{"formula": "Pd₄AuAl", "sg": "Cmmm", "xc": "DFT-r2SCAN", "interband part of Im ε(ω) at a photon energy of 0.5 eV": 56, "interband part of Im ε(ω) at a photon energy of 0.75 eV": 45, "interband part of Im ε(ω) at a photon energy of 1 eV": 38, "interband part of Im ε(ω) at a photon energy of 1.25 eV": 29, "interband part of Im ε(ω) at a photon energy of 1.5 eV": 23, "interband part of Im ε(ω) at a photon energy of 2 eV": 17}
{"formula": "Rb₂MnCl₆", "sg": "Fm3̄m", "case": "at a temperature of 300 K", "xc": "r2SCAN+U+rVV10", "phonon frequency below which 50% of the heat is carried for a grain size of 100 nm [1/cm]": 41, "phonon frequency below which 90% of the heat is carried for a grain size of 100 nm [1/cm]": 80}